Computed values

| formula | space group | functional | remark | result |
|---|---|---|---|---|
| SrP₄O₁₁ | P1 | r2SCAN | - | net magnetic moment 0.00 μB/formula unit |
| BaFePdP₂ | F222 | optB88-vdW | - | net magnetic moment 0.00 μB/formula unit |
| Mn3PN4 | I-42m | r2SCAN | the magnetic order is undecided | net moment per formula unit 0.00 μB |
| Bi7Te10I | P3m1 | rev-vdW-DF2 | - | magnetic moment 0.00 μB per formula unit |
| Li₄AlB₈ | I4/mmm | r2SCAN | - | magnetic moment 0.00 μB/formula unit |
| KNb₁₃O₃₃ | Pmmm | r2SCAN | - | magnetic moment 0.00 μB/formula unit |
| Pr₁₂In₅As₉ | P31m | r²SCAN+rVV10 | 4f moments left out | net magnetic moment 0.00 μB/formula unit |
| Sc2LaCu | P4mm | r2SCAN | doubtful: two programs disagree under PBEsol; another spin order may be lower | net moment per formula unit 1.55 μB |
| Li₄SrTeS₂ | R3̄m | HSE06 | - | net moment per formula unit 0.00 μB |
| IrVO₅ | C2/c | r2SCAN | - | net magnetisation per formula unit 0.00 μ_B |
| TlIn₇P₈ | Fmm2 | r²SCAN+rVV10 | - | magnetic moment per formula unit 0.00 μB |
| AgInW₂O₈ | P2/c | HSE06 | - | net moment 0.00 μB/formula unit |
| FeCoAlSi | F4̄3m | r2SCAN | - | net magnetisation per formula unit 0.00 μ_B |
| TaNi15Cu4 | P4/mmm | r2SCAN | - | net moment per formula unit 6.34 μB |
| TlScS₂ | P6₃/mmc | r²SCAN+rVV10 | - | total magnetic moment 0.00 μB per formula unit |
| Li₃BS₃ | Pnma | r2SCAN | - | M_tot 0.00 μB per formula unit |